Calculated properties

| crystal | symmetry | case | functional | remark | result | measured |
|---|---|---|---|---|---|---|
| silicon carbide (110) [F4̄3m]/Bi₂Te₂S(0001) [R3̄m] interface | - | - | r2SCAN+rVV10 | - | W_sep 0.545 J/m2; closest atomic contact across the interface 2.13 Å; interface dipole barrier 0.944 eV | - |
| tetragonal Al2 Ba1 Sn2 | P4/nmm | - | r2SCAN | - | λ at the reflectance dip 690 nm; R_min at the reflectivity dip 53 % | - |
| L12 NbAl₃ | - | - | r2SCAN+rVV10 | - | calculated bandgap energy 0.00 eV | NbAl3 (phase not stated): band gap = 0 eV (metallic, no gap) |
| orthorhombic Cu1 Ru5 Y6 | Cmmm | - | r2SCAN | - | bandwidth of hyperbolic dispersion 0.00 eV; avg. Im ε_inter for λ from 800 to 2500 nm 32 | - |
| triclinic Cl5 O4 Re2 | P1 | - | HSE06 | - | magnitude of the largest Re magnetic moment within atomic spheres 0.32 μB | - |
| tetragonal Cu2 Mg1 O4 | I4₁/a | point defect Mg_Cu, in equilibrium with the phases into which the crystal would decompose | r2SCAN with HSE06 band edges | - | formation energy at the VBM for charge state -1 3.61 eV | - |
| rhombohedral Au2 Ge1 In1 | R3̄m | - | r2SCAN | - | ΔH_f -0.03 eV atom⁻¹ | - |
| rhombohedral Ag2 Ba1 Zn1 | R3̄m | - | r2SCAN | - | barium electric field gradient (V_zz) -8.84 ×10²¹ V/m²; asymmetry parameter η of the Ba EFG tensor 0.00; abs(C_Q) for Ba 50.5 MHz; highest-frequency Ba NQR line 25.2 MHz; silver electric field gradient (V_zz) 11.3 ×10²¹ V/m²; asymmetry parameter η of the Ag EFG tensor 0.00 | - |
| zinc telluride (100) [F4̄3m]/manganese telluride (101̄0) [P6₃/mmc] interface, fit 2 | - | - | r2SCAN+rVV10 | - | W_sep 0.831 J/m2; closest atomic contact across the interface 2.61 Å; interface dipole barrier 0.146 eV | - |
| monoclinic Br4 Cl4 Ga2 Mn1 | C2/m | - | r2SCAN+U+rVV10 | - | minimum Ga–Cl interatomic distance 2.23 Å; minimum Ga–Br interatomic distance 2.28 Å; minimum Mn–Cl interatomic distance 2.54 Å | - |
| monoclinic Ge1 K1 S4 Tb1 | P2₁ | at 600 K | r2SCAN+rVV10 | - | median group velocity of heat-carrying phonons along the direction of lowest thermal conductivity 1.2 km s⁻¹; median lifetime of heat-carrying phonons along the direction of lowest thermal conductivity 5.4 ps | - |
| Mn2Fe3 | C2/c | - | r2SCAN | - | manganese electric field gradient (V_zz) -1.65 ×10²¹ V/m²; asymmetry parameter η of the Mn EFG tensor 0.78; abs(C_Q) for Mn 13.2 MHz; highest-frequency Mn NQR line 3.61 MHz | - |
| orthorhombic Sn1 Sr2 | Pnma | at 600 K | r2SCAN | - | frequency ω at which the normalized cumulative κ_L reaches 50% 33 cm^-1; frequency ω at which the normalized cumulative κ_L reaches 90% 89 cm^-1 | - |
| monoclinic O7 P2 W1 | P2₁ | - | r2SCAN+U | - | magnetization 0.17 T | - |
| RbAg2Br2Cl | P21/m | - | HSE06 | - | calculated bandgap energy 2.97 eV | - |
| SrGeSe2 | Pmc21 | electrons | r2SCAN with spin–orbit coupling | The undoped crystal's own electrons and holes change the coefficient by 10 μV/K or more up to 10¹⁸ per cm³ at 900 K, and the second set's often at heavier doping and lower temperature too. Those values hang on the gap, and on giving electrons and holes the same relaxation time. r2SCAN usually makes a gap too narrow. HSE06 gives these bands a gap of 1.07 eV | Seebeck coefficient S at T = 600 K and doping concentration 1e+18 cm⁻³ -467 uV/K; Seebeck coefficient S at T = 600 K and doping concentration 1e+19 cm⁻³ -272 uV/K; Seebeck coefficient S at T = 600 K and doping concentration 1e+20 cm⁻³ -107 uV/K | - |
| trigonal Ag1 Au1 Cu1 In1 | P3m1 | (112̄0) surface plane, 4.5 Å film | r2SCAN+SOC | doubtful: it includes the strain energy of another functional's geometry | E_surf 0.82 J/m2 | - |
| tetragonal ordered In₀.₅Al₀.₅P | I4̄2d | - | r2SCAN | - | abs(C_Q) for Al 1.12 MHz; highest-frequency Al NQR line 0.336 MHz; phosphorus electric field gradient (V_zz) -2.13 ×10²¹ V/m²; asymmetry parameter η of the P EFG tensor 0.68 | - |
| orthorhombic Cs2 N2 O5 | Ima2 | - | HSE06 | - | calculated direct band gap 4.29 eV; calculated E_g^SOC 4.19 eV | - |
| monoclinic Ag3 As2 O8 | P2₁/c | - | r2SCAN | - | electron density-of-states effective mass 3.8 m_0; conduction-band effective DOS at 300 K 1.9e+20 cm⁻³; splitting between the lowest CB and the next like-spin CB 0.00 eV; absolute energy difference between the majority- and minority-spin conduction band edges 0.07 eV; hole mass 2.3 m_0; density of states effective mass of holes 3.5 m_0 | - |
| trigonal Bi1 O6 Ru2 | P3̄1m | - | r2SCAN | - | Bi 6s PDOS per atom integrated over occupied states 1.8; band center ε_6s − E_VBM of occupied Bi states -9.23 eV; Bi 6p PDOS per atom integrated over occupied states 1.2; band center ε_6p − E_VBM of occupied Bi states -5.18 eV; Ru 4d PDOS per atom integrated over occupied states 5.8; band center ε_4d − E_VBM of occupied Ru states -4.08 eV | - |
| cubic B6 Cs2 H24 Li1 Y1 | Fm3̄ | - | r2SCAN | - | one-dimensional r.m.s. amplitude of vibration of cesium atoms at 298 K 0.195 Å; one-dimensional r.m.s. amplitude of vibration of lithium atoms at 298 K 0.317 Å; one-dimensional r.m.s. amplitude of vibration of yttrium atoms at 298 K 0.119 Å; one-dimensional r.m.s. amplitude of vibration of boron atoms at 298 K 0.152 Å; one-dimensional r.m.s. amplitude of vibration of hydrogen atoms at 298 K 0.213 Å | - |
| tetragonal Br4 Cl2 Pd1 Rb2 | I4/mmm | - | r2SCAN+rVV10 shifted to the HSE06 gap | - | real part of the refractive index at 589 nm with the electric field perpendicular to c 3.11; n_c(589 nm) 2.40 | - |
| Ag1 Ni1 Pt2 | - | (112̄0) surface slab, about 8 Å thick, with Zn for the outermost Ag | HSE12 | doubtful: the cells may be in different spin or electronic states, so their differences needn't come from the stated change | mean density of states in a window of roughly ±0.2 eV centred on E_F 0.227 states/eV per atom; electron spin polarization in an energy window around E_F -11.55 %; largest local magnetic moment (spin contribution) 1.512 μB | - |
| orthorhombic B1 Ca1 Ga1 O4 | Ccc2 | - | r2SCAN | - | wavenumber shift per unit pressure of the highest-lying mode 6.8 cm-1/GPa; mode Grüneisen parameter of the highest-frequency phonon 0.44; smallest Gruneisen parameter of phonon modes at 50 cm-1 and above -4.3; K_0 88 GPa | - |
| tetragonal Al2 Nb1 Ti1 | P4/mmm | 2 + 2 superlattice | HSE06 | - | C44 120.2 GPa | - |
| Pr2HfS5 | Pnma | - | r2SCAN | - | second-order elastic constant C11 109 GPa; second-order elastic constant C12 75.6 GPa; second-order elastic constant C13 38.6 GPa; second-order elastic constant C22 168 GPa; second-order elastic constant C23 71.6 GPa; second-order elastic constant C33 136 GPa | - |
| orthorhombic Co1 F2 | Pnma | - | r2SCAN+U | - | band gap pressure coefficient -11.2 meV/GPa; calculated ∂E_g/∂(ln V) 0.28 eV; calculated hydrostatic deformation potential of the lowest direct gap (dE/d ln V) -0.03 eV; relative change in magnetic moment per unit volumetric strain, (dM/M)/(dV/V) 0.00; K 25.3 GPa | Co1 F2 (P42/mnm): bulk modulus = 102 GPa |
| Zr4PtIn2Ga | P4/mmm | - | r2SCAN | - | ρ_calc 8.848 g cm⁻³; average nearest-neighbor distance 2.950 Å | - |
| Ba4Y2Cu6O13 | Pmmm | at 300 K | r2SCAN | metallic, and in good metals electrons carry most of the heat; the lattice part leaves out scattering by electrons, so may be too high | lattice thermal conductivity 2.6 W m⁻¹ K⁻¹; phonon thermal conductivity of the isotopically pure crystal 2.7 W m⁻¹ K⁻¹; polycrystalline lattice thermal conductivity (100 nm grain size) 2.3 W m⁻¹ K⁻¹; lattice thermal diffusivity (D_lat) 1.0 mm²/s; heat capacity at constant volume (C_v) 2.54 MJ/(m³ K); heat-capacity-weighted anharmonic phonon linewidth as a percentage of frequency 4.2 | - |
| hexagonal Al1 N1 Nb2 | P6₃/mmc | +2.4% biaxial strain in the (10-10) plane | r2SCAN+SOC | - | mean density of states in a window of roughly ±0.2 eV centred on E_F 0.280 states/eV per atom | - |
| trigonal Cr1 Fe1 Ir1 O6 | P3̄1c | - | r2SCAN+U | - | g(E_F) 0.11 per eV per atom | - |